{"formula": "SiS2F12", "sg": "Pnnm", "xc": "HSE06+D3", "unit cell volume [Å³]": 412.2, "number of formula units Z": 2}